formula	symmetry	theory	result
titanium vanadium molybdenum silicide (TiVMoSi6)	No. 3	DFT (PBE)	unit cell volume (Z = 1) 121.5 Å³
CdI2-type vanadium ditelluride	-	r2SCAN+D3(BJ)	unit cell volume (Z = 1) 76.83 Å³; volume per atom 25.61 Å³